Calculated properties

[r2SCAN meta-GGA] LaRhSn5 [P4/mmm, No. 123]: calculated band gap with SOC = 0.00 eV
[r2SCAN meta-GGA] BaZn2Sn2 [I4/mmm, No. 139]: calculated band gap with SOC = 0.00 eV
[r²SCAN+rVV10] BiSb2Se4 [Cmcm, No. 63]: calculated band gap with SOC = 0.00 eV
[r²SCAN+rVV10] anti-Th3P4-type Y4Sb3: calculated band gap with SOC = 0.00 eV
[HSE06 hybrid DFT] Na2HgPb [F-43m, No. 216]: calculated band gap with SOC = 0.00 eV
[HSE06+D3] PtTeO3 [Pnma, No. 62]: calculated band gap with SOC = 2.27 eV
[r2SCAN meta-GGA] PtZnSi [Pnma]: calculated band gap with SOC = 0.00 eV
[r²SCAN+rVV10] Co2TaS3 [P21/m, No. 11]: calculated band gap with SOC = 0.00 eV
[r2SCAN meta-GGA] NiPt4Cu [P4/mmm, No. 123]: calculated band gap with SOC = 0.00 eV
[r2SCAN meta-GGA] ScPdPtAl [F-43m]: calculated band gap with SOC = 0.00 eV
[HSE06 hybrid DFT] hexagonal Sb2Te: calculated band gap with SOC = 0.00 eV
[r2SCAN meta-GGA] Mg6PdPt [R-3m]: calculated band gap with SOC = 0.00 eV